When Pm-3m SrTiO3(110) on P-4m2 InGaP2(100) [zincblende (110)] is calculated with r²SCAN+rVV10, the work of separation is 1.24 J m-2, the minimum interfacial distance is 1.97 angstrom and the interfacial dipole is -1.87 eV. Experiment gives ZnSe (cubic, F-43m) a surface electron affinity of 4.09 eV. When the zinc selenide (010) surface [Pmmn] (film thickness 12.3 Å) is calculated with DFT-r2SCAN, the conduction band minimum below the vacuum level is 3.68 eV. We ran mBEEF on Au substituting for Pt in BaSrPt [F-43m] (1 in 8) (remark: doubtful) and found that its net spin magnetization integrated over the cell is 0.498 μ_B and its maximum site-projected spin moment is 0.010 μ_B. We ran DFT-r2SCAN on LaBSe3 [P21/c] and found that its energy above the convex hull is 99 meV/atom, its cohesive energy is 4.75 eV per atom and its ρ is 5.33 g/cm³. We ran DFT-r2SCAN on the inner-shell 2p electrons of Si atoms in G-type lanthanum disilicate (reference: silicon, in space group 227) and found that its VBM-referenced binding energy (BE) is 98.84 eV, its core-level binding energy shift is 0.05 eV, its initial-state core-level shift is -2.09 eV and its final-state contribution to the CLS is 2.14 eV. When amorphous Ge21S65Te14 is calculated with r²SCAN+rVV10 (remark: a learned potential made the glass; this method failed its lab check; its conductivities tend to be low), the Allen-Feldman thermal conductivity at 300 K is 0.159 W m-1 K-1 and the thermal diffusivity α at 300 K is 0.125 mm²/s. When HfCu₂P₂ [P-3m1] is calculated with DFT-r2SCAN, the electronic DOS at the Fermi energy is 0.10 per eV per atom. When cobalt metaphosphate [C2/c] (temp. 600 K) is calculated with r²SCAN+U, the 50% thermal conductivity accumulation frequency at 100 nm grain size is 123 cm⁻¹ and the 90% thermal conductivity accumulation frequency at 100 nm grain size is 740 cm⁻¹. We ran r²SCAN+U+rVV10 on CsYMnBr₆ [P312] and found that its energy above the convex hull is 43 meV/atom and its ρ is 3.61 g/cm³. When Rb₂TlInO₄ [P2/m] ((010) plane strained biaxially by +1%) is calculated with DFT-r2SCAN, the longest In bond length in the first coordination shell is 2.253 angstrom and the out-of-plane strain normal to (010) is -0.744 %. When HoNi2Si2 [I4/mmm] is calculated with DFT-r2SCAN, the ρ (I ∥ a) at 300 K is 21 μΩ cm and the resistivity parallel to c at 300 K is 12 μΩ cm. We ran DFT-r2SCAN on CaRu₂Ga₃ [Cmcm] and found that its electronic DOS at the Fermi energy is 0.46 per eV per atom.